Within DFT-PBE, AgCuF8 (C2/m) is found to have a cell volume of 312.2 Å³ and a number of atoms in the cell of 20.